{"compound": "PbZn7S7Se", "space_group": "P3m1, no. 156", "method": "GGA-PBEsol", "unit cell volume [Å³]": 334.0, "number of atoms in the cell": 16, "volume per atom [Å³]": 20.87}
{"compound": "zirconium aluminum germanide (Zr6AlGe)", "space_group": "P-6m2, no. 187", "method": "r²SCAN", "unit cell volume (Z = 3) [Å³]": 500.4, "volume per atom [Å³]": 20.85}
{"compound": "yttrium tantalum nitride (YTa3N6)", "space_group": "P21/m, no. 11", "method": "r²SCAN", "unit cell volume (20 atoms) [Å³]": 227.0}
{"compound": "calcium carbide (CaC6)", "space_group": "Pm-3m, no. 221", "method": "r²SCAN", "cell volume V (7 atoms) [Å³]": 63.27}
{"compound": "rubidium lithium iodide (RbLiI2)", "space_group": "Cmcm, no. 63", "method": "MACE-MPA-0 (machine-learned potential)", "unit cell volume [Å³]": 665.6, "number of formula units Z": 4}
{"compound": "BeCN2", "space_group": "Pmc21, no. 26", "method": "r²SCAN", "volume of the conventional unit cell (Z = 2) [Å³]": 83.92}
{"compound": "MgCdS2", "space_group": "P4/mmm", "method": "GGA-PBEsol", "unit cell volume (4 atoms) [Å³]": 74.66}
{"compound": "MgCd2S2Te", "space_group": "P3m1, no. 156", "method": "HSE", "unit-cell volume [Å³]": 166.2, "number of atoms in the cell": 6, "volume per atom [Å³]": 27.70}
{"compound": "Si4C", "space_group": "R3m, no. 160", "method": "Tersoff (force field)", "unit cell volume (hexagonal axes) [Å³]": 471.7, "number of formula units Z": 6}
{"compound": "intermetallic Zr6Cr3Ir2Pd", "space_group": "Cmmm, no. 65", "method": "r²SCAN", "cell volume (24 atoms) [Å³]": 425.2}
{"compound": "intermetallic AlPt2In", "space_group": "Cmcm, no. 63", "method": "HISS", "cell volume [Å³]": 274.2, "number of formula units Z": 4}
{"compound": "lithium iron iodide (Li2FeI4)", "space_group": "P-42m, no. 111", "method": "r2SCAN+rVV10", "conventional cell volume [Å³]": 239.0, "number of atoms in the cell": 7}
{"compound": "Zr4PtCu", "space_group": "P4/mmm", "method": "r²SCAN", "unit cell volume [Å³]": 118.4, "number of atoms in the cell": 6}
{"compound": "PdAsSe4", "space_group": "P2/m, no. 10", "method": "r2SCAN+rVV10", "volume of the conventional unit cell [Å³]": 132.2, "number of formula units Z": 1, "volume per atom [Å³]": 22.04}
{"compound": "intermetallic YZrPtPd", "space_group": "F-43m, no. 216", "method": "optB86b-vdW", "unit cell volume [Å³]": 313.9, "number of atoms in the cell": 16, "volume per atom [Å³]": 19.62}
{"compound": "tin sulfide (SnS)", "space_group": "P21/m, no. 11", "method": "r2SCAN+rVV10", "unit cell volume (4 atoms) [Å³]": 96.86}